When La$_3$Pd$_5$Al$_6$ (Pmmn) is calculated with r²SCAN, the energy above hull is 55 meV/atom, the cohesive energy is 4.67 eV/atom, the states at Fermi level is 0.47 per eV per atom, the unenhanced Sommerfeld coefficient is 15.7 mJ/(mol K²) and the density is 6.72 g/cm³.

When TaMoC (P4/nmm) is calculated with r²SCAN, the energy above hull is 3 meV/atom, the cohesive energy is 7.53 eV/atom, the states at Fermi level is 0.56 per eV per atom, the unenhanced Sommerfeld coefficient is 3.96 mJ/(mol K²), the density is 12.44 g/cm³ and the formation energy with spin-orbit coupling is -0.460 eV/atom.

When La6PtSe3S2 (C2/m) is calculated with r2SCAN+rVV10, the energy above hull is 19 meV/atom, the cohesive energy is 5.96 eV/atom, the states at Fermi level is 0.50 per eV per atom, the unenhanced Sommerfeld coefficient is 14.0 mJ/(mol K²), the density is 6.76 g/cm³ and the formation energy with spin-orbit coupling is -2.145 eV/atom.

When NiMo$_6$Te$_8$ (P1) is calculated with r²SCAN, the energy above hull is 0.0 meV/atom, the cohesive energy is 4.06 eV/atom, the states at Fermi level is 0.23 per eV per atom, the unenhanced Sommerfeld coefficient is 8.2 mJ/(mol K²), the density is 7.42 g/cm³ and the formation energy with spin-orbit coupling is -0.279 eV/atom.

We ran r²SCAN on Zr$_3$In (Pm-3n) and found that its energy above hull is 15 meV/atom, its cohesive energy is 5.15 eV/atom, its states at Fermi level is 1.06 per eV per atom, its unenhanced Sommerfeld coefficient is 10.04 mJ/(mol K²) and its density is 7.18 g/cm³.

We ran r²SCAN on CrFe$_2$CoP$_2$ (Pmc2$_1$) and found that its energy above hull is 40 meV/atom, its cohesive energy is 4.48 eV/atom, its states at Fermi level is 0.43 per eV per atom, its unenhanced Sommerfeld coefficient is 6.06 mJ/(mol K²) and its density is 6.94 g/cm³.

When Pd$_5$Si$_3$ (C2/c) is calculated with r²SCAN, the energy above hull is 105 meV/atom, the cohesive energy is 4.85 eV/atom, the states at Fermi level is 0.26 per eV per atom, the unenhanced Sommerfeld coefficient is 4.96 mJ/(mol K²) and the density is 8.86 g/cm³.

When SrCa$_3$Rh (P-1) is calculated with r²SCAN, the energy above hull is 37 meV/atom, the cohesive energy is 2.90 eV/atom, the states at Fermi level is 0.62 per eV per atom, the unenhanced Sommerfeld coefficient is 7.25 mJ/(mol K²) and the density is 2.87 g/cm³.